formula & space group & method & ΔE$_{hull}$ [meV/atom] & atomization energy per atom [eV/atom] & density of states at the Fermi energy [per eV per atom] & Sommerfeld parameter γ from the bare DOS at E$_F$ [mJ/(mol K²)] & volumetric mass density [g/cm3] \\
\hline
CoNi6Cu & P4/mmm & r2SCAN meta-GGA & 25 & 4.55 & 0.81 & 15.20 & 9.26 \\